DFT results

| formula | symmetry | system | theory | remark | mean electron mass [m_e] |
|---|---|---|---|---|---|
| Sr$_3$OS$_2$ | P$\bar{3}$m1, trigonal | - | DFT (PBEsol) | - | 0.43 |
| LiAcOTe | P4/nmm, tetragonal | - | r2SCAN meta-GGA | - | 0.39 |
| CdGeN$_2$ | I$\bar{4}$2d, tetragonal | - | DFT-LDA | - | 0.13 |
| LaAcFeN3 | P21/m | - | r2SCAN meta-GGA | - | 1.10 |
| Cs$_2$PoBr$_6$ | Fm$\bar{3}$m, cubic | - | r²SCAN+rVV10 | - | 0.44 |
| Sn$_3$Ge$_2$SiN$_8$ | R3m, rhombohedral | -0.5% uniaxial strain along [1-100] | r2SCAN meta-GGA | - | 0.22 |
| As$_2$S$_3$O$_{12}$ | P2$_1$/c, monoclinic | - | r²SCAN+rVV10 | - | 2.40 |
| NaLaP$_2$O$_7$ | Pnma, orthorhombic | - | r2SCAN meta-GGA | - | 28.00 |
| FrVBr$_3$ | P6$_3$/mmc, hexagonal | - | r²SCAN+U+rVV10 | - | 4.30 |
| BeCr$_2$PaO$_6$ | P1, triclinic | - | r²SCAN+U | - | 17.00 |
| ordered ZnS$_{0.8}$Te$_{0.2}$ | I$\bar{4}$m2, tetragonal | - | TM | doubtful: the cell isn't fully relaxed | 0.17 |
| CsLaOTe | R3m | - | r2SCAN meta-GGA | - | 0.62 |